Simulation summary

BeB2 (F-43m) by DFT-r2SCAN -> D_calc 2.55 g/cm³, cohesive energy Ec 5.40 eV atom⁻¹ [observed: BeB2 (phase not stated): density = 2.42 g/cm³ (theoretical density)]